Calculated properties

Within DFT-r2SCAN, La2Pd3Ge4Si (space group P-4m2) is found to have a bare intraband plasma frequency ħω_p of 3.92 eV, a smallest eigenvalue of the unscreened plasma frequency tensor of 2.51 eV, a lowest-energy plasmon of 13.62 eV, a plasmonic figure of merit −ε′/ε″ at 633 nm of 0.09, a solar absorptance at zero transmittance of 41 % and a visible light transmittance of a 10 nm film of 26 %.

Within DFT-r2SCAN, Sr3Mg2Au3In (space group Amm2) is found to have a bare intraband plasma frequency ħω_p of 3.78 eV, a smallest eigenvalue of the unscreened plasma frequency tensor of 3.05 eV, a lowest-energy plasmon of 9.45 eV, a plasmonic figure of merit −ε′/ε″ at 633 nm of 0.59, a solar absorptance at zero transmittance of 34 % and a visible light transmittance of a 10 nm film of 37 %.

Zr4CoAg (space group P4/mcc) was studied in DFT-r2SCAN, where its bare intraband plasma frequency ħω_p equals 2.14 eV, its lowest-energy plasmon equals 15.55 eV, its plasmonic figure of merit −ε′/ε″ at 633 nm equals 0.35, its solar absorptance at zero transmittance equals 36 %, its visible light transmittance of a 10 nm film equals 26 % and its width of the photon-energy range with hyperbolic dispersion equals 0.00 eV.

Within DFT-r2SCAN, Hf4CN (space group Imma) is found to have a bare intraband plasma frequency ħω_p of 3.11 eV, a smallest eigenvalue of the unscreened plasma frequency tensor of 3.03 eV, a lowest-energy plasmon of 17.97 eV, a solar absorptance at zero transmittance of 46 %, a visible light transmittance of a 10 nm film of 28 % and a width of the photon-energy range with hyperbolic dispersion of 0.00 eV.

Sc2ZrAg6 (space group C2/m) was studied in DFT-r2SCAN, where its bare intraband plasma frequency ħω_p equals 2.63 eV, its smallest eigenvalue of the unscreened plasma frequency tensor equals 2.06 eV, its lowest-energy plasmon equals 10.76 eV, its plasmonic figure of merit −ε′/ε″ at 633 nm equals 0.06, its solar absorptance at zero transmittance equals 45 % and its visible light transmittance of a 10 nm film equals 30 %.

Within DFT-r2SCAN, BaMgAuGa2 (space group Imm2) is found to have a bare intraband plasma frequency ħω_p of 4.34 eV, a smallest eigenvalue of the unscreened plasma frequency tensor of 4.13 eV, a lowest-energy plasmon of 11.10 eV, a solar absorptance at zero transmittance of 41 %, a visible light transmittance of a 10 nm film of 19 % and a width of the photon-energy range with hyperbolic dispersion of 0.00 eV.

Within DFT-r2SCAN, Fe2P-type Pt2Ge is found to have a bare intraband plasma frequency ħω_p of 4.29 eV, a smallest eigenvalue of the unscreened plasma frequency tensor of 3.80 eV, a lowest-energy plasmon of 15.52 eV, a solar absorptance at zero transmittance of 44 %, a visible light transmittance of a 10 nm film of 16 % and a width of the photon-energy range with hyperbolic dispersion of 0.19 eV.

Mg2PtGe (space group P63/mmc) was studied in DFT-r2SCAN, where its bare intraband plasma frequency ħω_p equals 4.09 eV, its smallest eigenvalue of the unscreened plasma frequency tensor equals 2.20 eV, its lowest-energy plasmon equals 15.05 eV, its solar absorptance at zero transmittance equals 49 %, its visible light transmittance of a 10 nm film equals 24 % and its width of the photon-energy range with hyperbolic dispersion equals 0.00 eV.

Ca3InGa2 (space group P4/mmm) was studied in DFT-r2SCAN, where its bare intraband plasma frequency ħω_p equals 6.25 eV, its lowest-energy plasmon equals 11.28 eV, its plasmonic figure of merit −ε′/ε″ at 633 nm equals 0.99, its solar absorptance at zero transmittance equals 31 %, its visible light transmittance of a 10 nm film equals 41 % and its width of the photon-energy range with hyperbolic dispersion equals 0.00 eV.

Within DFT-r2SCAN, Sr2AgSi (space group P21/m) is found to have a bare intraband plasma frequency ħω_p of 2.33 eV, a smallest eigenvalue of the unscreened plasma frequency tensor of 1.54 eV, a lowest-energy plasmon of 10.85 eV, a plasmonic figure of merit −ε′/ε″ at 633 nm of 0.21, a solar absorptance at zero transmittance of 53 % and a visible light transmittance of a 10 nm film of 41 %.

BaHfZn4 (space group P6/mmm) was studied in DFT-r2SCAN, where its bare intraband plasma frequency ħω_p equals 3.60 eV, its smallest eigenvalue of the unscreened plasma frequency tensor equals 1.83 eV, its lowest-energy plasmon equals 11.41 eV, its solar absorptance at zero transmittance equals 46 %, its visible light transmittance of a 10 nm film equals 28 % and its width of the photon-energy range with hyperbolic dispersion equals 0.00 eV.

SrMg3Ir (space group Pm-3m) was studied in DFT-r2SCAN, where its bare intraband plasma frequency ħω_p equals 4.74 eV, its lowest-energy plasmon equals 9.45 eV, its solar absorptance at zero transmittance equals 51 %, its visible light transmittance of a 10 nm film equals 36 % and its interband ε_2 averaged over 800–2500 nm equals 5.5.

NiCrCl6 (space group P-31m) was studied in r²SCAN+U+rVV10, where its bare intraband plasma frequency ħω_p equals 1.43 eV, its smallest eigenvalue of the unscreened plasma frequency tensor equals 1.19 eV, its lowest-energy plasmon equals 0.96 eV, its photon-energy span of the clear window above the plasmon equals 0.00 eV, its solar absorptance at zero transmittance equals 86 % and its visible light transmittance of a 10 nm film equals 92 %.

Within DFT-r2SCAN, Ti2NiPdCu2Al2 (space group P-4m2) is found to have a bare intraband plasma frequency ħω_p of 3.17 eV, a lowest-energy plasmon of 15.61 eV, a solar absorptance at zero transmittance of 48 %, a visible light transmittance of a 10 nm film of 31 %, a width of the photon-energy range with hyperbolic dispersion of 0.00 eV and an interband ε_2 averaged over 800–2500 nm of 34.

Within DFT-r2SCAN, Nb4Ni2In5 (space group P2/m) is found to have a bare intraband plasma frequency ħω_p of 2.53 eV, a smallest eigenvalue of the unscreened plasma frequency tensor of 2.31 eV, a lowest-energy plasmon of 14.61 eV, a solar absorptance at zero transmittance of 44 %, a visible light transmittance of a 10 nm film of 20 % and a width of the photon-energy range with hyperbolic dispersion of 0.00 eV.

Within DFT-r2SCAN, Hf5MoN6 (space group C2/m) is found to have a bare intraband plasma frequency ħω_p of 5.30 eV, a smallest eigenvalue of the unscreened plasma frequency tensor of 4.16 eV, a lowest-energy plasmon of 3.70 eV, a photon-energy span of the clear window above the plasmon of 0.00 eV, a plasmonic figure of merit −ε′/ε″ at 633 nm of 0.62 and a solar absorptance at zero transmittance of 34 %.

C15 ScIr2 (space group Fd-3m) was studied in DFT-r2SCAN, where its bare intraband plasma frequency ħω_p equals 2.89 eV, its lowest-energy plasmon equals 15.29 eV, its plasmonic figure of merit −ε′/ε″ at 633 nm equals 0.03, its solar absorptance at zero transmittance equals 32 %, its visible light transmittance of a 10 nm film equals 8 % and its interband ε_2 averaged over 800–2500 nm equals 63.

YZnGa5 (space group P4/mmm) was studied in DFT-r2SCAN, where its bare intraband plasma frequency ħω_p equals 6.53 eV, its smallest eigenvalue of the unscreened plasma frequency tensor equals 6.28 eV, its lowest-energy plasmon equals 13.94 eV, its plasmonic figure of merit −ε′/ε″ at 633 nm equals 0.98, its solar absorptance at zero transmittance equals 22 % and its visible light transmittance of a 10 nm film equals 17 %.

Within DFT-r2SCAN, B2 YbMg is found to have a bare intraband plasma frequency ħω_p of 4.33 eV, a lowest-energy plasmon of 10.89 eV, a plasmonic figure of merit −ε′/ε″ at 633 nm of 0.77, a solar absorptance at zero transmittance of 32 %, a visible light transmittance of a 10 nm film of 38 % and an interband ε_2 averaged over 800–2500 nm of 35.

Within DFT-r2SCAN, BaMgAl (space group Pnma) is found to have a bare intraband plasma frequency ħω_p of 2.88 eV, a smallest eigenvalue of the unscreened plasma frequency tensor of 2.63 eV, a lowest-energy plasmon of 10.07 eV, a plasmonic figure of merit −ε′/ε″ at 633 nm of 0.15, a solar absorptance at zero transmittance of 44 % and a visible light transmittance of a 10 nm film of 26 %.

Within DFT-r2SCAN, YNbRu2 (space group Fm-3m) is found to have a bare intraband plasma frequency ħω_p of 2.76 eV, a lowest-energy plasmon of 13.00 eV, a solar absorptance at zero transmittance of 41 %, a visible light transmittance of a 10 nm film of 19 % and an interband ε_2 averaged over 800–2500 nm of 52.

CrRh2Zn (space group P4/mmm) was studied in DFT-r2SCAN, where its bare intraband plasma frequency ħω_p equals 3.23 eV, its plasmonic figure of merit −ε′/ε″ at 633 nm equals 0.08, its solar absorptance at zero transmittance equals 38 %, its visible light transmittance of a 10 nm film equals 15 % and its interband ε_2 averaged over 800–2500 nm equals 46.

Within DFT-r2SCAN, SrCuZn2Ga (space group Imm2) is found to have a bare intraband plasma frequency ħω_p of 5.80 eV, a smallest eigenvalue of the unscreened plasma frequency tensor of 4.99 eV, a lowest-energy plasmon of 11.99 eV, a plasmonic figure of merit −ε′/ε″ at 633 nm of 0.76, a solar absorptance at zero transmittance of 27 % and a visible light transmittance of a 10 nm film of 26 %.

Within r²SCAN+rVV10, CsCl-type ThBi is found to have a bare intraband plasma frequency ħω_p of 3.36 eV, a lowest-energy plasmon of 8.58 eV, a solar absorptance at zero transmittance of 50 %, a visible light transmittance of a 10 nm film of 16 % and an interband ε_2 averaged over 800–2500 nm of 17.